Calculated properties

With r²SCAN, we obtain for CuPdBaP₂ (space group I4̄m2) a ΔE_f of -0.71 eV per atom. Calculations on WSnS₂ (space group P6₃/mmc) with r2SCAN+rVV10 yield a ΔE_f of -0.51 eV per atom. With r2SCAN+rVV10, we obtain for BaSCl (space group Immm) a ΔE_f of -2.33 eV per atom. Calculations on HfZn3 (space group Cmcm) with r²SCAN yield a ΔE_f of -0.24 eV per atom. With GGA-PBEsol, we obtain for Os₃LuB₂ (space group P6/mmm) a ΔE_f of -0.32 eV per atom. Calculations on Cs2Se3 (space group Cmc21) with optB86b-vdW yield a ΔE_f of -0.90 eV per atom. With r²SCAN, we obtain for Bi₄AuPd₅ (space group I4) a ΔE_f of -0.17 eV per atom. With r²SCAN, we obtain for Pd₄IrY₅ (space group P4/mmm) a ΔE_f of -0.89 eV per atom.